Simulation summary

With r2SCAN, we obtain for NbMnSi [P-62m, #189] a unit cell volume of 129.2 Å³ and a number of atoms in the cell of 9.